First-principles data

r2SCAN0 gives orthorhombic perovskite SmFeO3 (structure from r2SCAN with a Hubbard U correction) (remark: 4f levels left out) a theoretical band gap of 5.09 eV. As measured, it has an optical gap of 2.06 eV.
DFT (r2SCAN) gives chi-WCo3 (under uniaxial strain of -2% in the [0001] direction) a near-Fermi-level density of states (DOS, window half-width ≈ 0.2 eV) of 0.623 states/eV per atom, a spin polarisation in the vicinity of the Fermi level of 14.45 %, a maximum local spin moment of 0.585 μB, an E(ε) − E(0) of 5.480 meV per atom and a stress along the uniaxial loading direction (positive for tension) of -7.175 GPa.
r2SCAN+U ΔSCF, scaled to measurement gives NaY2Al3Hf2O12 (I41/acd) an estimated position of the lowest-energy 4f–5d absorption of trivalent cerium of 3.07 eV.
r2SCAN+rVV10 predicts that Rb3YSc2Se6 (#12) has an average electron effective mass of 0.68 mₑ.
hybrid DFT (HSE06) gives Ti2VO4 (Fdd2) a theoretical band gap of 1.46 eV.
r2SCAN+rVV10 predicts that Sr4PdBi2Sb2 (#12) has a real permittivity ε′ at 633 nm of 5.7 and an imaginary part of the dielectric function at 633 nm of 17.
r2SCAN+U predicts that Ba2CaNi3F12 (#166) has an average QTAIM atomic volume of Ba of 25.2 Å3, an average QTAIM atomic volume of Ca of 12.4 Å3, an average QTAIM atomic volume of Ni of 8.8 Å3 and an average QTAIM atomic volume of F of 13.6 Å3.
GLLB-SC predicts that Li2CdSiS2Se2 (#9) (+1.5% biaxial strain parallel to (001), zero out-of-plane strain) has a theoretical lowest direct bandgap of 3.337 eV.
DFT (r2SCAN) predicts that Ti4Pd2N (#227) has a magnetisation μ_0M of 0.14 T and a spin polarization at E_F of 27 %.
DFT (r2SCAN) predicts that weberite-type Pr3NbO7 has a c-axis electron effective mass of 0.98 mₑ and an electron effective mass m_e* along the a direction of 31 mₑ.
LAK predicts that CuAl2-type Zr2Ni has a C33 of 150 GPa, a C44 of 21.0 GPa and a C66 of 7.9 GPa. When Zr2Ni (I4/mcm) is measured, the C33 is 144.8 GPa (single crystal, 293 K), the C44 is 23.99 GPa (single crystal, 293 K) and the C66 is 9.66 GPa (single crystal, 293 K).
DFT (r2SCAN) gives Rh2Pd3 (#166) (under uniaxial strain of +0.8% in the [1-100] direction) a theoretical band gap of 0.00 eV.
DFT (r2SCAN) predicts that RhIrIn2 (#47) has a real permittivity ε′ at 633 nm of 0.93 and an imaginary part of the dielectric function at 633 nm of 14.
r2SCAN+SOC predicts that NbCu3Al (#63) (under uniaxial strain of +0.75% in the [001] direction) has a near-Fermi-level density of states (DOS, window half-width ≈ 0.2 eV) of 0.438 states/eV per atom.
DFT (r2SCAN) gives LaRuAl4Si2 (#123) (remark: metallic, and in good metals electrons carry most of the heat) a ratio of bulk to shear moduli (K/G) of 1.77, a longitudinal acoustic velocity of 6.28 km s⁻¹, a transverse sound velocity of 3.57 km s⁻¹, a v_m of 3.96 km s⁻¹, a characteristic Debye temperature Θ of 448 K and a minimum lattice thermal conductivity of 1.1 W/m-K.
DFT (r2SCAN) gives Ba8Ni6N7 (C2/c) a Ni–N nearest-neighbor distance of 1.73 angstrom and a Ba–N nearest-neighbor distance of 2.68 angstrom.
DFT (r2SCAN) gives Pd2ZnIn4 (#166) an absorptive part of the interband relative permittivity at 0.5 eV of 69, an absorptive part of the interband relative permittivity at 0.75 eV of 57, an absorptive part of the interband relative permittivity at 1 eV of 33, an absorptive part of the interband relative permittivity at 1.25 eV of 21, an absorptive part of the interband relative permittivity at 1.5 eV of 20 and an absorptive part of the interband relative permittivity at 2 eV of 12.
r2SCAN with HSE06 band edges predicts that interstitial hydrogen in MgZn3Se4 (#215) (in the growth limit that most favours this defect) has a formation energy with the Fermi level at midgap of 1.89 eV.
DFT (r2SCAN) predicts that Ca3NbO5 (#2) (remark: the magnetic order is undecided) has a maximum local moment m_max of 0.22 μB, a magnetisation μ_0M of 0.03 T and a FM stabilisation energy against the most favourable competing order of 0.0 meV per magnetic atom.
DFT (r2SCAN) predicts that InNbF6(100) (#225) (F-terminated, with InNbF4 beneath, from the bulk band edges) has a surface electron affinity (EA) of 4.07 eV.
hybrid DFT (HSE06) gives BaK2HfSe3S (#1) (remark: doubtful: it includes the strain energy of another functional's geometry) a heat of formation of -1.67 eV atom⁻¹.
r2SCAN+rVV10 gives Rb2Zr9N9 (#129) a net magnetic moment μ of 0.00 μB per atom.
DFT (r2SCAN) predicts that Sc4Nb2Sn3C3 (#15) has a worst-axis resistivity scaling figure of merit ρ_0 × λ of 44.1 ×10⁻¹⁶ Ω m².
r2SCAN+U predicts that CoW(PO4)2 (#11) has a pressure derivative of the band gap of -5.2 meV/GPa, a theoretical band-gap deformation potential dE_g/d ln V of 0.30 eV, a theoretical direct-gap volume deformation potential a_V of 0.22 eV, a logarithmic derivative of the magnetic moment with respect to volume of 0.05 and a K of 56.9 GPa.